According to r2SCAN, InCs2SbCl6 (space group No. 148) has a ρ_calc of 3.40 g/cc, a decomposition energy ΔEd (compound minus competing phases) of 128 meV atom⁻¹ and a cohesive energy of the solid of 2.97 eV per atom. At the r2SCAN level, K2C2O5 (space group No. 1) shows a ρ_calc of 2.14 g/cc, a decomposition energy ΔEd (compound minus competing phases) of 18 meV atom⁻¹ and a cohesive energy of the solid of 5.20 eV per atom. According to r2SCAN, Fe4MnCrAs2 (space group No. 129) has a ρ_calc of 7.20 g/cc, a decomposition energy ΔEd (compound minus competing phases) of 56 meV atom⁻¹, a cohesive energy of the solid of 4.05 eV per atom and a DOS at EF of 0.51 per eV per atom. At the r2SCAN+U level, CrLiSiO4 (space group No. 74) shows a ρ_calc of 3.91 g/cc and a decomposition energy ΔEd (compound minus competing phases) of 54 meV atom⁻¹.